{"formula": "C2H11N2O4P", "sg": "P21/c", "xc": "r2SCAN+rVV10", "field gradient Vzz (P) [×10²¹ V/m²]": 3.32, "field gradient's asymmetry (P)": 0.25}
{"formula": "orthorhombic PbVO3Cl", "sg": "Pnma", "xc": "PBE+D3", "formation energy [eV per atom]": -1.92}
{"formula": "ZrNI", "sg": "R-3m", "xc": "r2SCAN+rVV10", "nearest neighbours (Zr–N) [Å]": 2.14, "nearest neighbours (Zr–I) [Å]": 3.08}
{"formula": "rhombohedral LiTaF6 (lithium hexafluorotantalate)", "sg": "R-3", "xc": "r2SCAN shifted to the HSE06 gap", "onset of direct absorption at 1 per μm [eV]": 8.71, "computed onset above band gap [eV]": 0.05, "onset of direct absorption at 10 per μm [eV]": 8.78, "direct absorption at 589 nm [per μm]": 0.00, "efficiency of an ideal solar cell 0.5 μm thick by direct absorption [%]": 0.0}
{"formula": "hexagonal CaPd2In", "sg": "P63/mmc", "xc": "DFT-r2SCAN", "elastic constant (C11) [GPa]": 139, "elastic constant (C12) [GPa]": 71.3, "elastic constant (C13) [GPa]": 40.5, "elastic constant (C33) [GPa]": 80.3, "elastic constant (C44) [GPa]": 28.4}
{"formula": "monoclinic Sn4CO", "sg": "P2/m", "xc": "WC", "formation energy [eV per atom]": 0.09}
{"formula": "monoclinic MnP4O12", "sg": "P21/c", "xc": "DFT-HSE06", "sizes of the largest moments within atomic spheres (Mn) [μB]": 2.56}
{"formula": "triclinic C9H9NO2S", "sg": "P-1", "xc": "r2SCAN+rVV10 shifted to the HSE06 gap", "refractive index at 589 nm (at 38° from c)": 1.56, "refractive index at 589 nm (at 9° from b)": 1.83, "refractive index at 589 nm (at 40° from a)": 1.90}
{"formula": "rhombohedral CaTlSeI", "sg": "R3m", "xc": "r2SCAN+rVV10", "lowest optical phonon at the zone centre (negative if imaginary) [cm⁻¹]": 47.56}
{"formula": "orthorhombic Zr4BN", "sg": "Imma", "xc": "DFT-r2SCAN", "formation energy [eV per atom]": -0.91}
{"formula": "orthorhombic Na2UTeO7", "sg": "Ama2", "case": "electrons", "xc": "HSE06 + spin-orbit coupling", "remark": "The electrons are so heavy that they may hop rather than move in bands, which the calculation assumes", "Seebeck coefficient at 300 K (doping 1e+18 per cm³) [μV/K]": -747, "Seebeck coefficient at 300 K (doping 1e+19 per cm³) [μV/K]": -548, "Seebeck coefficient at 300 K (doping 1e+20 per cm³) [μV/K]": -349, "Seebeck coefficient at 300 K (doping 1e+21 per cm³) [μV/K]": -146}
{"formula": "rhombohedral CaPbLa2O6", "sg": "R3", "xc": "DFT-r2SCAN", "energy above hull [meV/atom]": 41, "cohesive energy [eV/atom]": 5.79, "density [g/cm³]": 6.65, "formation energy with spin-orbit coupling [eV/atom]": -2.784}
{"formula": "Ti3Ag3Au", "sg": "Cmcm", "case": "Cmcm order with 56% unlike pairs", "xc": "MACE-MPA-0 (machine-learned potential)", "volume [Å³ per atom]": 17.3}
{"formula": "monoclinic Tl2Sc2PaS6", "sg": "C2/m", "xc": "r2SCAN+rVV10 shifted to the HSE06 gap", "refractive index at 589 nm (at 3° from a)": 2.32, "refractive index at 589 nm (along b)": 2.32, "refractive index at 589 nm (nearly perpendicular to the ab plane)": 2.50}
{"formula": "orthorhombic Y2NiIr", "sg": "Amm2", "xc": "DFT-r2SCAN", "permittivity at 633 nm (ε1)": -1.6, "permittivity at 633 nm (ε2)": 26}
{"formula": "SrInAsO", "sg": "P63mc", "case": "(10-10) surface, ending in half a plane of In2O2 over SrAs", "xc": "DFT-r2SCAN", "empty surface states below conduction bottom [eV]": 0.18, "tensile surface stress averaged over directions [N/m]": 0.2}